Simulation summary

According to r2SCAN+rVV10, I41/amd TiO2(101) on R-3m KLuS2(0001) has a work of separation (WoS) of 0.48 J/m2, a smallest cross-interface atomic separation of 2.69 Å and an interfacial dipole of 3.37 eV.